Calculated properties

trigonal Sc₃URe₈ (#156), neutral Re-on-Sc antisite (next to 12 Re, 1 Sc and 3 U), calculated in a cell of 36 atoms by PBEsol => average outward relaxation of the first-neighbor shell around the defect -0.035 Å, displacement d_max of the most displaced host atom 0.146 Å
trigonal ordered ZnTe₀.₅Se₀.₅ (#156), F-on-Se substitution, in the growth environment that most promotes this defect by r2SCAN+rVV10 with HSE06 band edges => E_f(q = +1, EF = E_VBM) 0.66 eV, E_f(q = -1, EF = E_VBM) 2.99 eV
tetragonal Pr₂Pd₂Cd (#127) by r2SCAN => bulk modulus B 77 GPa
orthorhombic ordered SrRu₂Si₁.₅Ge₀.₅ (#38) by r2SCAN => volume per atom 18.6 Å^3/atom
rhombohedral CdGaAsS (#160), neutral As vacancy, under arsenic-rich conditions by r2SCAN => unrelaxed E_form 4.02 eV
La5BiTe5 (C2/m) by r2SCAN+rVV10 => formation enthalpy -1.74 eV/atom
monoclinic NiCo₂SiO₄ (#8) by r2SCAN+U => formation enthalpy -1.53 eV/atom
tetragonal Hf₂TaAu (#123) by r2SCAN => unscreened intraband plasma energy 4.88 eV, lowest unscreened intraband plasma energy over electric-field directions 3.56 eV, energy of the lowest-lying plasmon 17.97 eV, quasi-static Q_LSPR (−ε1/ε2) at 633 nm 0.20, solar absorptivity of the opaque material 39 %, luminous transmittance of a 10 nm thick film 26 %